Calculated properties

When MoAs2 (molybdenum diarsenide) [C2/m] is calculated with DFT (r2SCAN), the volume of the conventional unit cell (12 atoms) is 203.5 Å³. We ran DFT (r2SCAN) on Bi2GeTeO8 [C2] and found that its volume of the conventional unit cell is 312.2 Å³ and its number of formula units Z is 2. We ran SevenNet-l3i5 (machine-learned potential) on Cr2Ir2C [C2/m] and found that its volume of the conventional unit cell (10 atoms) is 115.7 Å³. We ran DFT (PBEsol) on Cu2ZnSnS4 (CZTS) [I-4] and found that its volume of the conventional unit cell (Z = 2) is 311.0 Å³. We ran DFT (LDA) on Ni3GaN [Pm-3m] and found that its volume of the conventional unit cell (Z = 1) is 50.33 Å³ and its volume per atom is 10.07 Å³. When Sc4CoCu3 [Pmm2] is calculated with PET-OMat-S (machine-learned potential), the volume of the conventional unit cell (8 atoms) is 138.2 Å³ and the volume per atom is 17.27 Å³. We ran DFT (PBEsol) on BaCuGe2 [R-3m] and found that its volume of the conventional unit cell (hexagonal axes, Z = 3) is 266.5 Å³. When HfO2 [P42/nmc] is calculated with MACE-MPA-0+D3(BJ) (machine-learned potential), the volume of the conventional unit cell is 66.14 Å³, the number of atoms in the cell is 6 and the volume per atom is 11.02 Å³. We ran DFT (PBEsol) on NiFe [I4_1/amd] and found that its volume of the conventional unit cell is 86.66 Å³ and its number of atoms in the cell is 8. We ran PET-MAD-S 1.6 (machine-learned potential) on Sc2AuIn [P4/mmm] and found that its volume of the conventional unit cell (Z = 1) is 83.77 Å³. When V3BN [Cmcm] is calculated with DFT (r2SCAN), the volume of the conventional unit cell is 196.0 Å³ and the number of formula units Z is 4. We ran DFT (r2SCAN) on InAlPSb [P3m1] and found that its volume of the conventional unit cell is 109.0 Å³ and its number of formula units Z is 1. We ran r2SCAN+U on MnTcCl6 [P312] and found that its volume of the conventional unit cell (8 atoms) is 209.0 Å³. We ran rigid-ion Morse (force field) on Ba2SrSn3O9 [Cmmm] and found that its volume of the conventional unit cell is 415.5 Å³ and its number of formula units Z is 2. We ran DFT (r2SCAN) on Mg4Pt2Ag [R-3m] and found that its volume of the conventional unit cell (hexagonal axes) is 378.0 Å³ and its number of formula units Z is 3. When Ba2SrVO5 [I4/mcm] is calculated with PBE+U, the volume of the conventional unit cell (36 atoms) is 621.7 Å³. We ran LAK on Ge5Si2C [P3m1] and found that its volume of the conventional unit cell (8 atoms) is 162.1 Å³ and its volume per atom is 20.26 Å³. We ran hybrid DFT (HSE06) on Y2Re3NiSi4 [P-4m2] and found that its volume of the conventional unit cell (10 atoms) is 163.9 Å³. When NiInC [Pm] is calculated with DFT (r2SCAN), the volume of the conventional unit cell (72 atoms) is 1094 Å³. When RbTe2O6 [Fd-3m] is calculated with DFT (PBE), the volume of the conventional unit cell (Z = 8) is 1168 Å³. We ran MS0 on TaTi3C2Ge2 [Pmm2] and found that its volume of the conventional unit cell is 113.6 Å³, its number of atoms in the cell is 8 and its volume per atom is 14.20 Å³. We ran DFT (r2SCAN) on Mn2As (dimanganese arsenide) [F-43m] and found that its volume of the conventional unit cell (12 atoms) is 193.6 Å³. When AlHSe [P2_1/m] is calculated with r2SCAN+rVV10, the volume of the conventional unit cell (Z = 4) is 208.1 Å³ and the volume per atom is 17.34 Å³. We ran DFT (LDA) on PtCuAl [Imma] and found that its volume of the conventional unit cell is 155.0 Å³ and its number of atoms in the cell is 12.